Computed values

Q: What does r2SCAN, for the best-conducting or the mean polarisation give for Sc3RuC4 (Immm) (wavelength: 633, thickness: 10)?
A: The energy of the lowest plasmon for the best-conducting or the mean polarisation is 11.35 eV.